Simulation summary

## Ga5As3S3 [Pmm2]
r²SCAN results
energy above hull (E_hull): 20 meV/atom
cohesive energy of the solid: 3.48 eV per atom
mass density: 4.42 g/cc

## ScHfGaGe3 [Amm2]
r²SCAN results
scandium 3d density of states at the Fermi energy per eV per scandium atom: 0.62
hafnium 5d density of states at the Fermi energy per eV per hafnium atom: 0.55
gallium 4s density of states at the Fermi energy per eV per gallium atom: 0.039
gallium 4p density of states at the Fermi energy per eV per gallium atom: 0.28
germanium 4s density of states at the Fermi energy per eV per germanium atom: 0.024
germanium 4p density of states at the Fermi energy per eV per germanium atom: 0.20

## Mg4Sb2Te [R-3m]
vdW-DF-cx results
net magnetization: 0.00 μB per atom

## (H3O)2HfF6 [C2/c]
r2SCAN + spin-orbit coupling results
r2SCAN band gap with spin-orbit coupling: 7.98 eV

## ScTi2Se4 [C2/m]
r²SCAN results
absolute value of the nuclear quadrupole coupling constant of titanium: 12.1 MHz
highest Ti NQR frequency: 2.51 MHz

## Y6MnSn2S14 [P3]
r²SCAN results
net magnetization: 0.00 μB per atom

## Sc-terminated ScB2(11−21)/Ag(001) interface
r2SCAN+rVV10 results
work of interfacial separation per unit area: 1.78 J/m²
W_adh (upper limit 2 × metal surface energy): 1.78 J/m²
contact angle (CA): 68 deg
interfacial distance: 1.91 Å

## CaCoS2O8 [C2/m], under uniaxial strain of -0.5% in the [100] direction
PBEsol+DMFT results
largest paramagnetic-state d-shell local moment at long times: 2.885 μB
maximum instantaneous local moment of a d shell: 2.905 μB

## TlHg2UF6 [Fm-3m]
r2SCAN+U results
E_f: -2.62 eV per atom

## MoNi [P21/m]
r²SCAN results
free-carrier plasma energy without interband screening: 5.59 eV
lowest unscreened intraband plasma energy over electric-field directions: 4.07 eV
lowest bulk plasmon energy: 15.49 eV
total solar absorptance of an opaque surface: 35 %
light transmittance τv of a 10 nm layer: 12 %
width of the photon-energy range with hyperbolic dispersion: 0.00 eV

## TaNbCo6Al4 [I4/mmm], (001) biaxial strain, ε = -1.5%
r²SCAN results
minimum optical phonon frequency ω_min at the Γ point (imaginary modes negative): 106.7 cm^-1

## K3PbIn3Br8 [R-3m]
HSE06 results
calculated electronic band gap: 3.33 eV

## Cs2K4Be2O5 [C2/m]
HSE06 results
calculated smallest direct band-gap energy Eg,dir: 4.16 eV
calculated band gap in the presence of spin-orbit coupling: 4.15 eV

## Sr2NiCu3Ge4 [P-4m2]
r²SCAN results
imaginary dielectric function ε2 (interband only) at 3 eV: 7.9
imaginary dielectric function ε2 (interband only) at 5 eV: 8.0

## monoclinic zirconium(IV) oxide, Cl in an interstitial position (Cl(i))
DD-RSH-CAM results
remark: further charges may be stable
ZPL of the conduction-band-to-defect transition (initial charge state 0): 3.53 eV
Franck–Condon relaxation energy on electron trapping by the 0 charge state: 1.58 eV
⟨ħω⟩ (e⁻ capture, initial q = 0): 49 meV
lower-bound Huang-Rhys factor for capture of an electron by the defect with charge 0: 32.0
classical activation energy for non-radiative electron capture by a centre of charge 0: 0.60 eV
peak emission energy Eem for electron capture at charge 0 (if radiative): 1.95 eV

## CaNbO2F [Pbcm]
r²SCAN results
G: 71.1 GPa
elastic modulus: 181 GPa

## Sr2Pd2Ga [C2/c]
r²SCAN results
occupation n_4d per Pd atom: 9.5
centre of gravity of the occupied Pd 4d states with respect to the Fermi energy: -3.08 eV
occupation n_4s per Ga atom: 1.5
centre of gravity of the occupied Ga 4s states with respect to the Fermi energy: -6.17 eV
occupation n_4p per Ga atom: 2.7
centre of gravity of the occupied Ga 4p states with respect to the Fermi energy: -2.16 eV

## strontium copper tungstate [I4/m], biaxially strained by +1.5% in the (100) plane, cell otherwise fixed
PBEsol results
D(E) averaged from about 0.2 eV below to about 0.2 eV above EF: 0.307 states/eV per atom
strain energy per atom: 4.506 meV/atom
avg. in-plane stress (+ = tension): 4.220 GPa

## Al2SbAs [P4/mmm], +1.2% uniaxial strain along [110]
r²SCAN results
cell parameter a: 3.930 Å
lattice constant c: 5.474 Å
mass density: 4.922 g/cc
average nearest-neighbor distance: 2.737 Å
shortest Al nearest-neighbour distance: 2.737 Å
largest Al–ligand distance in the first coordination shell: 2.801 Å

## AuPd4In [P3m1]
HSE06 results
D(E) averaged from about 0.2 eV below to about 0.2 eV above EF: 0.542 states/eV per atom

## Tl2U2HfTe6 [C2/m]
HSE06 results
calculated smallest direct band-gap energy Eg,dir: 0.86 eV

## tritin tetraoxide [P42/mbc], at T = 300 K
r²SCAN results
cutoff frequency for 50% of the phonon heat transport: 36 cm^-1
cutoff frequency for 90% of the phonon heat transport: 165 cm^-1

## CaHPO4·2H2O [Cc]
r2SCAN+rVV10 results
density of states effective mass of holes: 16 m_e
effective density of states for holes at T = 300 K: 1.6e+21 per cm³
E(VB) − E(VB−1): 0.00 eV

## CaNiO3 [R-3c]
r2SCAN+U results
spin polarisation at the Fermi level: 100 %